Computed values

We ran r²SCAN on intermetallic ScZrRuIr in F-43m and found that its incompressibility is 187 GPa. When a (100)-oriented surface of yttrium platinum gallium germanide (YPt2GaGe) in P4/nmm (8.3 Å film) is calculated with PBEsol, the surface energy is 1.32 J m⁻². When ThAg5 in F-43m is calculated with r²SCAN, the electronic DOS at the Fermi energy is 0.62 per eV per atom. When intermetallic Ba5Au4In in P4/mmm is calculated with r²SCAN, the average volume of barium atoms by Bader partitioning is 28.1 Å^3, the average volume of gold atoms by Bader partitioning is 36.5 Å^3 and the average volume of indium atoms by Bader partitioning is 44.0 Å^3. We ran PBEsol on scandium rhodium silicide (Sc5Rh4Si10) in P4/mbm and found that its ρ(300 K) is 96.0 μΩ cm. We ran optB86b-vdW on intermetallic Nb3Ru4In in R-3m (+1.5% biaxial strain in the (0001) plane) and found that its average DOS within approximately ±0.2 eV of the Fermi level is 1.122 states/eV per atom. When magnesium cadmium mercury telluride (Mg2CdHgTe4) in I-4 is calculated with WC, the conduction-band effective mass is 0.11 mₑ. We ran r²SCAN on LaAsS in Pnma and found that its V_zz(As) is -29.7 ×10²¹ V/m², its arsenic electric field gradient (EFG) asymmetry parameter is 0.36, its As NQCC (absolute value) is 224 MHz and its position of the highest-frequency peak in the arsenic NQR spectrum is 114 MHz. We ran r2SCAN+rVV10 on NiGe(001) (Pnma) covered by Ti6O(0001) (P-31c) and found that its interface separation energy is 3.93 J m⁻², its d_min (film–substrate) is 2.44 Å and its work function of Ti6O minus that of NiGe is 0.0272 eV. We ran r²SCAN on yttrium tungsten nitride (YWN3) in R3c (at 5 GPa) and found that its lowest optical phonon frequency at Γ (imaginary shown as negative) is 120.8 1/cm, its mean clamped-ion dielectric constant is 11.27 and its long-wavelength index of refraction (isotropic average) is 3.357. We ran HSE06 + spin-orbit coupling on electrons in In5S5Br in Pmn21 and found that its thermopower S with 1e+18 carriers/cm³ at 900 K is -638 uV/K, its thermopower S with 1e+19 carriers/cm³ at 900 K is -440 uV/K, its thermopower S with 1e+20 carriers/cm³ at 900 K is -244 uV/K and its thermopower S with 1e+21 carriers/cm³ at 900 K is -76 uV/K. We ran r2SCAN + spin-orbit coupling on electrons in Li2ZrTeO6 in R3 and found that its thermopower S with 1e+18 carriers/cm³ at 600 K is -653 uV/K, its thermopower S with 1e+19 carriers/cm³ at 600 K is -455 uV/K, its thermopower S with 1e+20 carriers/cm³ at 600 K is -261 uV/K and its thermopower S with 1e+21 carriers/cm³ at 600 K is -100 uV/K. We ran r²SCAN on intermetallic SrCuAu4Ga2 in R-3m and found that its Fermi-level DOS including spin-orbit effects is 0.35 per eV per atom. When Ti2N2S in Cmc21 is calculated with PBEsol, the lowest optical phonon frequency at Γ (imaginary shown as negative) is 64.97 1/cm, the mean clamped-ion dielectric constant is 8.050 and the long-wavelength index of refraction (isotropic average) is 2.837. We ran r²SCAN on intermetallic HfBi in P213 and found that its mean atoms-in-molecules (AIM) charge on Hf is 1.13 e and its mean atoms-in-molecules (AIM) charge on Bi is -1.13 e. We ran r²SCAN on beta-ZnCePO (at 600 K) and found that its median mean free path of heat-carrying phonons is 30 nm, its median v_g (heat carriers) is 2.7 km/s and its median lifetime of the phonons responsible for heat conduction is 11 ps. We ran HSE06 on Si3B10C in Cm and found that its calculated minimum direct band gap is 2.85 eV. When the Ga_Cu defect in copper beryllium gallium selenide (CuBeGaSe3) in Cm (in the growth that favours it most) is calculated with r2SCAN with HSE06 band edges (remark: further charges may be stable), the defect formation energy at the valence band maximum (q = +2) is 0.15 eV, the defect formation energy at the valence band maximum (q = +1) is 1.14 eV and the defect formation energy at the valence band maximum (q = 0) is 2.15 eV. When Cu2LaAsN in Cmcm is calculated with r²SCAN, the ε′(633 nm) is 9.2 and the imaginary part of the dielectric function at 633 nm is 8.8. When barium erbium nickel oxide (BaEr2NiO5) in Immm is calculated with HSE06 (remark: 4f levels left out), the calculated band gap is 3.68 eV. When Hg5Zn3Se4Te4 in P3m1 (Cm order with 50% unlike pairs) is calculated with HSE06 (remark: doubtful: it includes the strain energy of another functional's geometry), the relative energy vs. the Cm ordering with 58% heteroatomic pairs is -7.383 meV atom⁻¹. When cesium bismuth oxide (CsBiO2) in C2/c is calculated with r2SCAN shifted to the HSE06 gap, the optical absorption edge at 1 μm⁻¹ (direct transitions only) is 3.73 eV, the calculated onset energy in excess of the band gap E_g is 0.34 eV, the optical absorption edge at 10 μm⁻¹ (direct transitions only) is 4.20 eV, the direct-transition absorption coefficient α(589 nm) is 0.00 per μm and the limiting efficiency of a 0.5-micrometre-thick solar cell based on the direct absorption spectrum is 0.9 %. When the F_S-Ta_Mo complex in molybdenite (molybdenum(IV) sulfide) in P63/mmc is calculated with r²SCAN, the (-/0) CTL above the VBM is 0.88 eV. When cesium iron selenide (CsFeSe2) in Immm is calculated with r²SCAN, the maximum atomic magnetic moment μ_max is 3.36 Bohr magnetons, the magnetization is 0.00 T and the energy gain of the FM state over the most stable alternative spin configuration is -532 meV per magnetic atom. When F-43m InP(110) on P3121 BaZnO2(01-12) is calculated with r2SCAN+rVV10, the interface separation energy is 1.26 J m⁻², the d_min (film–substrate) is 2.13 Å and the interface dipole Δ is 0.886 eV. We ran r2SCAN + spin-orbit coupling on holes in Ag2KSbS4 in I-42m (remark: The undoped crystal's own electrons and holes change the coefficient by 10 μV/K or more up to 10¹⁹ per cm³ at 900 K, and the second set's often at heavier doping and lower temperature too. Those values hang on the gap, and on giving electrons and holes the same relaxation time. r2SCAN usually makes a gap too narrow. HSE06 gives these bands a gap of 1.28 eV) and found that its largest ratio of power factor to scattering time at room temperature with a thermopower of at least 100 μV/K in magnitude is 3.2 ×10¹⁰ W/(m K² s) and its largest ratio of power factor to scattering time at 600 K with a thermopower of at least 100 μV/K in magnitude is 12 ×10¹⁰ W/(m K² s). We ran r2SCAN+rVV10 with HSE06 band edges on Au(001) on top of CaTiO3(100) (orthorhombic perovskite type) and found that its Schottky barrier height for electrons is 0.51 eV. We ran r²SCAN on the 193Ir Mössbauer spectrum of zirconium iridium silicide (Zr2IrSi2) in P4/mbm and found that its iridium isomer shift referenced to metallic iridium is 0.00 mm/s. When CsHI3 in P-1 is calculated with r2SCAN+rVV10, the calculated direct band gap with SOC is 2.01 eV. We ran r2SCAN+rVV10 shifted to the HSE06 gap on NpRb2Br4Cl2 in C2/m and found that its refractive index at 38° from [001] at a wavelength of 589 nm is 1.80, its n(589 nm) at 32° from the a axis is 1.83 and its refractive index n_b at 589 nm is 1.86. We ran r²SCAN on barium silver oxide (BaAg2O4) in I41/a and found that its average on-site force constant of Ag is 374 N/m, its average on-site force constant of Ba is 99 N/m and its average on-site force constant of O is 179 N/m. When cesium thallium neptunium oxide (Cs4TlNp3O12) in Im-3m is calculated with r²SCAN, the net magnetization is 0.00 Bohr magnetons per atom.